Simulation summary

Crystal & Symmetry & Functional & ⟨V_Bader⟩(Sr) [Å3] & ⟨V_Bader⟩(La) [Å3] & ⟨V_Bader⟩(In) [Å3] \\
\hline
SrLa₆In₅ & No. 71 & r2SCAN & 22.6 & 28.0 & 39.5 \\